| formula | space group | theory | energy above hull [meV/atom] | cohesive energy [eV/atom] | states at Fermi level [per eV per atom] | unenhanced Sommerfeld coefficient [mJ/(mol K²)] | density [g/cm³] | formation energy with spin-orbit coupling [eV/atom] |
|---|---|---|---|---|---|---|---|---|
| ScCr2HfS6 | R3, #146 | r2SCAN meta-GGA | 67 | 4.98 | 0.34 | 8.1 | 4.42 | -1.470 |